Computed values

r2SCAN+rVV10 gives Rb$_{2}$SiS$_{3}$ (C2/m) a density of 2.82 g/cm³, an energy above competing phases of -40 meV/atom and a cohesive energy of 3.94 eV/atom.
r2SCAN predicts that WRh4Ir2Pt2 (C2/m) has an elastic constant (C46) of 0.8 GPa.
r2SCAN predicts that CaSrSi (Pnma) has a rms displacement at 298 K (Sr, a) of 0.113 Å, a rms displacement at 298 K (Sr, b) of 0.125 Å, a rms displacement at 298 K (Sr, c) of 0.116 Å, a rms displacement at 298 K (Ca, a) of 0.114 Å, a rms displacement at 298 K (Ca, b) of 0.101 Å and a rms displacement at 298 K (Ca, c) of 0.107 Å.
r2SCAN gives Li$_{7}$P$_{3}$S$_{11}$ (P$\bar{1}$) an elastic constant (C45) of 3.0 GPa, an elastic constant (C46) of 1.3 GPa and an elastic constant (C56) of -2.3 GPa.
r2SCAN gives Ni$_{3}$Si (Pm$\bar{3}$m) a bulk modulus of 241 GPa.
HSE06 gives C incorporated on the O site ($\mathrm{C_{O}}$) in melt-quenched amorphous Ta$_{28.57}$O$_{71.43}$ (site average) (remark: this method failed its lab check; a learned potential made the glass) a transition level above valence band (+2/+1) of 3.45 eV, a transition level below conduction band (+2/+1) of 1.43 eV, a transition level above valence band (-1/-2) of 3.11 eV, a transition level below conduction band (-1/-2) of 1.77 eV, a transition level above valence band (+2/0) of 3.39 eV and a transition level below conduction band (+2/0) of 1.49 eV.
r2SCAN predicts that RuHf$_{6}$As$_{2}$ (P$\bar{6}$2m) has a permittivity at 633 nm (ε1) of -1.2 and a permittivity at 633 nm (ε2) of 23.
r2SCAN with HSE06 band edges predicts that Ga on the Si site ($\mathrm{Ga_{Si}}$) in Ga$_{2}$Si$_{2}$O$_{7}$ (P2$_{1}$/c) (remark: further charges may be stable) has an emission width at 300 K (electron capture at charge 0) of 0.76 eV.
r2SCAN+rVV10 with HSE06 band edges gives Sm incorporated on the Cd sublattice ($\mathrm{Sm_{Cd}}$) in CdAg$_{2}$SiTe$_{4}$ (I$\bar{4}$2m) (at the chemical potential limit most favorable to the defect) a formation energy with Fermi level at valence band top (charge +1) of 1.05 eV and a formation energy with Fermi level at valence band top (charge 0) of 2.15 eV.
PBEsol predicts that MnGeO$_{3}$ (R32) (remark: not the ground state) has an energy of formation of -1.49 eV/atom.
r2SCAN predicts that ZnLa$_{2}$ (P4/mmm) has an elastic constant (C11) of 65.1 GPa, an elastic constant (C12) of 17.8 GPa, an elastic constant (C13) of 28.3 GPa, an elastic constant (C33) of 48.4 GPa, an elastic constant (C44) of 32.8 GPa and an elastic constant (C66) of 23.3 GPa.
r2SCAN predicts that Pd$_{2}$MgLaGe$_{2}$ (P$\bar{3}$m1) has a width of hyperbolic range of 0.00 eV and a mean interband ε2 from 800 to 2500 nm of 25.
r2SCAN predicts that InPtSi (P4/nmm) has a permittivity at 633 nm (ε1) of -3.4 and a permittivity at 633 nm (ε2) of 9.2.
PBEsol+DMFT predicts that NiRhPdGa (F-43m) (-2% biaxial strain in the (001) plane) has a largest lasting moment of a d shell in the paramagnet of 0.681 μB and a largest instantaneous moment of a d shell of 1.166 μB.
HSE06 predicts that K$_{2}$O$_{2}$Cl$_{2}$ (P$\bar{3}$m1) has a calculated band gap of 3.67 eV.
r2SCAN predicts that a neutral Rh vacancy defect ($\mathrm{Vac_{Rh}}$) in PtRh$_{4}$ (I4/m) (30-site supercell, μ_Pt at the Pt-rich limit) has a defect formation energy of 1.42 eV.
r2SCAN with HSE06 band edges gives interstitial N in Al7BN8 (Cm) (in the growth that favours it most) (remark: further charges may be stable) a formation energy with Fermi level at valence band top (charge -3) of 13.53 eV.
r2SCAN predicts that Sc$_{3}$S$_{4}$ (I4/mmm) has a volume of 19.7 Å³/atom.
MACE-MPA-0 (machine-learned potential) predicts that Pt$_{5}$Fe$_{3}$Mn$_{2}$ (P4/mmm) (remark: not the ground state) has a lowest optical phonon at the zone centre (negative if imaginary) of 45.69 cm⁻¹.
r2SCAN gives Al$_{5}$Pd$_{2}$Zr (I4/mmm) an elastic constant (C11) of 232 GPa, an elastic constant (C12) of 63.2 GPa, an elastic constant (C13) of 87.4 GPa, an elastic constant (C33) of 229 GPa, an elastic constant (C44) of 91.9 GPa and an elastic constant (C66) of 84.7 GPa.
HSE06 gives OsAg$_{3}$I$_{2}$Br$_{6}$ (C2/m) a calculated least direct gap of 0.31 eV.
r2SCAN+U gives AlCuKF$_{6}$ (Pnma) a field gradient Vzz (K) of 0.90 ×10²¹ V/m², a field gradient's asymmetry (K) of 0.86, a quadrupole coupling size (K) of 1.31 MHz, a highest NQR line (K) of 0.734 MHz, a field gradient Vzz (Cu) of 26.9 ×10²¹ V/m² and a field gradient's asymmetry (Cu) of 0.26.
r2SCAN gives BaGaBO$_{3}$F$_{2}$ (P6$_{3}$/m) an energy above hull of 0.0 meV/atom, a cohesive energy of 5.72 eV/atom and a density of 5.08 g/cm³.
r2SCAN predicts that Ir$_{2}$BaSi$_{2}$ (Fddd) has a mean Bader charge (Ba) of 1.33 e, a mean Bader charge (Ir) of -1.77 e and a mean Bader charge (Si) of 1.11 e.